formula; symmetry; case; functional; result; expt.
4H-SiC; -; input structure in space group P63mc; PET-OMAD-S (machine-learned potential); "Voigt–Reuss–Hill shear modulus 176.9 GPa; aggregate Young's modulus Y (VRH) 415.5 GPa; elastic stiffness coefficient c11 474.1 GPa; elastic stiffness coefficient c12 111.9 GPa; elastic stiffness coefficient c13 53.33 GPa; elastic stiffness coefficient c33 530.9 GPa"; "Young's modulus = 480 GPa (4H, single crystal, 298 K, p-type layer, doubly-clamped beams, resonant beam frequency), C11 = 507 GPa (4H, 298 K, Brillouin scattering), C12 = 95 GPa (hexagonal (4H, 6H), single crystal, one value given for both 4H and 6H), C13 = 56 GPa (hexagonal (4H, 6H), single crystal, one value given for both 4H and 6H), C33 = 565 GPa (hexagonal (4H, 6H), single crystal, one value given for both 4H and 6H); SiC (hexagonal (α)): shear modulus = 192 GPa (ceramic, 293 K, high purity, hot-pressed powder)"
KAlH2; Cmcm; -; PET-OMat-S (machine-learned potential); "Voigt–Reuss–Hill shear modulus 11.26 GPa; aggregate Young's modulus Y (VRH) 27.92 GPa; ν_VRH 0.239; longitudinal sound speed in the polycrystalline material 4.796 km s⁻¹; transverse sound velocity vt of the polycrystalline aggregate 2.807 km s⁻¹; θD from the mean sound velocity 342.6 K"; -
Zr₆AuSn; Pm3̄; -; PET-OMAD-S (machine-learned potential); "Voigt–Reuss–Hill shear modulus 49.82 GPa; aggregate Young's modulus Y (VRH) 129.7 GPa; elastic stiffness coefficient c11 206.0 GPa; elastic stiffness coefficient c12 60.85 GPa; elastic stiffness coefficient c44 38.57 GPa; ν_VRH 0.302"; -
Ag₃BrI₂; Imm2; -; PET-OMAD-S (machine-learned potential); "Voigt–Reuss–Hill shear modulus 4.25 GPa; aggregate Young's modulus Y (VRH) 12.22 GPa; ν_VRH 0.437; longitudinal sound speed in the polycrystalline material 2.589 km s⁻¹; transverse sound velocity vt of the polycrystalline aggregate 0.866 km s⁻¹; θD from the mean sound velocity 92.31 K"; -
ReNbB2; Amm2; -; PET-OMat-S (machine-learned potential); "Voigt–Reuss–Hill shear modulus 146.1 GPa; aggregate Young's modulus Y (VRH) 372.9 GPa; ν_VRH 0.276; longitudinal sound speed in the polycrystalline material 6.392 km s⁻¹; transverse sound velocity vt of the polycrystalline aggregate 3.554 km s⁻¹; θD from the mean sound velocity 533.2 K"; -
MgCu₂F₈; I422; -; PET-MAD-S 1.6 (machine-learned potential); "Voigt–Reuss–Hill shear modulus 21.01 GPa; aggregate Young's modulus Y (VRH) 55.88 GPa; elastic stiffness coefficient c11 61.37 GPa; elastic stiffness coefficient c12 51.58 GPa; elastic stiffness coefficient c13 34.17 GPa; elastic stiffness coefficient c33 148.7 GPa"; -
CdHg₃Zn₄Te₈; P3m1; -; Stillinger-Weber (force field); "Voigt–Reuss–Hill shear modulus 18.07 GPa; aggregate Young's modulus Y (VRH) 48.19 GPa; elastic stiffness coefficient c11 78.88 GPa; elastic stiffness coefficient c12 38.19 GPa; elastic stiffness coefficient c13 32.41 GPa; elastic stiffness coefficient c33 71.57 GPa"; -
YHBrI; P3̄m1; -; optB88-vdW; "Voigt–Reuss–Hill shear modulus 20.01 GPa; aggregate Young's modulus Y (VRH) 50.04 GPa; elastic stiffness coefficient c11 95.25 GPa; elastic stiffness coefficient c12 24.69 GPa; elastic stiffness coefficient c13 11.81 GPa"; -
Na2LiBi; P63/mmc; -; PET-MAD-S 1.6+D3(BJ) (machine-learned potential); "Voigt–Reuss–Hill shear modulus 17.93 GPa; aggregate Young's modulus Y (VRH) 42.14 GPa; elastic stiffness coefficient c11 50.83 GPa; elastic stiffness coefficient c12 9.88 GPa; elastic stiffness coefficient c13 4.66 GPa; elastic stiffness coefficient c33 54.58 GPa"; -
BaSrPb₂Se₄; P2/m; -; PET-MAD-S 1.6 (machine-learned potential); "Voigt–Reuss–Hill shear modulus 26.87 GPa; aggregate Young's modulus Y (VRH) 67.30 GPa; ν_VRH 0.252; longitudinal sound speed in the polycrystalline material 3.596 km s⁻¹; transverse sound velocity vt of the polycrystalline aggregate 2.070 km s⁻¹; θD from the mean sound velocity 216.4 K"; -
SeOCl2; P21/m; -; r2SCAN+D3(BJ); "Voigt–Reuss–Hill shear modulus 6.37 GPa; aggregate Young's modulus Y (VRH) 15.79 GPa; ν_VRH 0.239"; -
powellite (CaMoO₄); -; -; PET-MAD-S 1.6 (machine-learned potential); "Voigt–Reuss–Hill shear modulus 39.27 GPa; aggregate Young's modulus Y (VRH) 102.0 GPa; elastic stiffness coefficient c11 146.7 GPa; elastic stiffness coefficient c12 67.20 GPa; elastic stiffness coefficient c13 51.42 GPa; elastic stiffness coefficient c33 128.5 GPa"; shear modulus = 40 GPa, Young's modulus = 103 GPa, C11 = 145 GPa (tetragonal, single crystal, 298 K), C12 = 65 GPa (powellite, single crystal, 298 K), C13 = 47 GPa (powellite, single crystal, 298 K), C33 = 126.5 GPa (single crystal)
HfScRh₂Cu₂Si₄; C222; -; PET-MAD-S 1.6 (machine-learned potential); "Voigt–Reuss–Hill shear modulus 60.69 GPa; aggregate Young's modulus Y (VRH) 161.7 GPa; maximum phonon frequency at Γ (simulation cell) 516.1 cm⁻¹; mixing enthalpy with respect to I4̄m2 ScRhCuSi₂ and I4̄m2 HfRhCuSi₂ 0.721 meV/atom; ν_VRH 0.332; longitudinal sound speed in the polycrystalline material 5.651 km s⁻¹"; -
SrCaSnO₄; Pmc2₁; -; rigid-ion Morse (force field); "Voigt–Reuss–Hill shear modulus 56.18 GPa; aggregate Young's modulus Y (VRH) 144.8 GPa; maximum phonon frequency at Γ (simulation cell) 701.2 cm⁻¹; mixing enthalpy with respect to Pbam Ca₂SnO₄ and Pbam Sr₂SnO₄ 10.71 meV/atom; ν_VRH 0.288; longitudinal sound speed in the polycrystalline material 6.014 km s⁻¹"; -
Sc2Zn2O5; P-3m1; -; rev-vdW-DF2; "Voigt–Reuss–Hill shear modulus 25.03 GPa; aggregate Young's modulus Y (VRH) 67.65 GPa; elastic stiffness coefficient c11 241.8 GPa; elastic stiffness coefficient c12 120.1 GPa; elastic stiffness coefficient c13 20.15 GPa"; -
ScGa₃O₆; P6̄m2; -; SevenNet-l3i5 (machine-learned potential); "Voigt–Reuss–Hill shear modulus 43.59 GPa; aggregate Young's modulus Y (VRH) 120.6 GPa; elastic stiffness coefficient c11 243.8 GPa; elastic stiffness coefficient c12 209.6 GPa; elastic stiffness coefficient c13 93.60 GPa; elastic stiffness coefficient c33 278.4 GPa"; -